First-principles data

DFT-HSE06 predicts that NiCo2HfO6 (R3, #146) has a calculated band gap of 2.74 eV.
DFT-r2SCAN predicts that Mn2N (P6_3/mmc, #194) (ε_biax = +3.6% in the (0001) plane, all other strains zero) has a lowest optical phonon at the zone centre (negative if imaginary) of 155.6 cm⁻¹.
optPBE-vdW gives CuPdSn8 (C222, #21) an energy of formation of -0.08 eV/atom.
DFT-r2SCAN gives substitutional Pd on the Ni site (site 1 of 5) in CrFeNi14 (P4/mmm, #123) (1 out of 28) a substitution energy of 0.23 eV.
DFT-r2SCAN gives CuAu-ordered GaAs0.5P0.5 (P-4m2, #115) an electrons per atom (filled shells, Ga 4s) of 1.0, a band centre from the valence band top (filled shells, Ga 4s) of -7.13 eV, an electrons per atom (filled shells, Ga 4p) of 1.9, an electrons per atom (filled shells, As 4s) of 1.4, a band centre from the valence band top (filled shells, As 4s) of -10.95 eV and an electrons per atom (filled shells, As 4p) of 3.6.
DFT-r2SCAN gives Ti6PdGe (Pm-3, #200) a bulk modulus of 137 GPa.
PET-OMat-S (machine-learned potential) gives Mo3Cr2C2N3 (I4mm, #107) (remark: without LO-TO splitting) a top optical phonon of 661 cm-1.
rSCAN gives Sn2P2Te5 (P-3m1, #164) (remark: doubtful: it includes the strain energy of another functional's geometry) an energy of formation of 0.05 eV/atom.
r2SCAN with HSE06 band edges predicts that substitutional Co on the Ta site in TbTaO4 (C2/c, #15) (in the growth environment that most promotes this defect) has a formation energy with Fermi level at valence band top (charge +3) of -0.19 eV, a formation energy with Fermi level at valence band top (charge +1) of 1.63 eV, a formation energy with Fermi level at valence band top (charge 0) of 2.59 eV, a formation energy with Fermi level at valence band top (charge -1) of 3.93 eV and a formation energy with Fermi level at valence band top (charge -2) of 6.38 eV.
DFT-HSE06 predicts that Sr5(BO3)3Br (C222_1, #20) has an electronic permittivity of 2.92, a refractive index of 1.71, a birefringence of 0.018, a reflectance below the gap of 0.068 and an electronic polarisability of 25.1 Å³ per formula unit.
DFT-HSE06 gives SrIrZnCd (Cm) a volume of 24.8 Å³/atom.
DFT-r2SCAN gives Y3CoGa3Sn2 (P-62m, #189) a unscreened plasma energy of free electrons of 2.93 eV, a lowest plasmon of 14.22 eV, a sunlight absorbed by an opaque piece of 48 %, a daylight through a 10 nm film of 18 %, a width of hyperbolic range of 0.00 eV and a mean interband ε2 from 800 to 2500 nm of 20.